Computed values

DFT-PBEsol gives SnWO5 (Cm) a unit cell volume of 535.1 Å³, a number of formula units Z of 6 and a volume per atom of 12.74 Å³.
MACE-MPA-0 (machine-learned potential) gives TaFeIrZn (F-43m) a conventional cell volume of 228.1 Å³ and a number of atoms in the cell of 16.
PBE+D3(BJ) gives corundum-type In2O3 a conventional cell volume (hexagonal axes, 30 atoms) of 396.5 Å³.
SCAN gives BaYNO (P4/mmm) a unit cell volume (Z = 1) of 72.07 Å³.
vdW-DF-C09 predicts that monoclinic LiCrBr4 (P2/m, monoclinic) has a unit cell volume of 140.1 Å³ and a number of atoms in the cell of 6.
PET-MAD-S 1.6 (machine-learned potential) gives orthorhombic Pb4SeTe3 (Cmmm, orthorhombic) a conventional cell volume of 540.7 Å³ and a number of formula units Z of 2.
DFT-PBEsol predicts that trigonal EuCd2As2 (P-3m1, trigonal) has a cell volume V of 120.0 Å³ and a number of formula units Z of 1.
DFT-PBEsol predicts that rhombohedral CdZnO2 (R3m, rhombohedral) has a unit cell volume (hexagonal axes) of 166.2 Å³ and a number of formula units Z of 3.
r2SCAN+rVV10 predicts that LiIn2PTe2 (I-4m2) has a unit cell volume of 358.1 Å³ and a number of formula units Z of 2.
DFT-PBEsol predicts that cubic Fr2AgF6 (Fm-3m, cubic) has a volume of the conventional unit cell of 765.0 Å³ and a number of formula units Z of 4.
DFT-HSE06 predicts that cubic Ba2ZnSeO6 (Fm-3m, cubic) has a cell volume V of 505.1 Å³, a number of atoms in the cell of 40 and a volume per atom of 12.63 Å³.
PET-OMat-S (machine-learned potential) predicts that monoclinic ScAlN2 (C2/m, monoclinic) has a conventional cell volume of 161.6 Å³, a number of formula units Z of 4 and a volume per atom of 10.10 Å³.
r2SCAN+SOC predicts that orthorhombic InAlB2N4 (Pmm2, orthorhombic) has a volume of the unit cell of 72.09 Å³ and a number of formula units Z of 1.
r2SCAN+SOC predicts that monoclinic ZrSi2 (P21/m, monoclinic) has a volume of the unit cell of 100.5 Å³ and a number of formula units Z of 2.
PET-OMat-S (machine-learned potential) predicts that tetragonal Pt5AlGa (P4/mmm, tetragonal) has a unit cell volume of 112.1 Å³ and a number of formula units Z of 1.
r2SCAN+U predicts that triclinic Mn2ScTaO6 (P1, triclinic) has a volume of the conventional unit cell of 243.2 Å³ and a number of atoms in the cell of 20.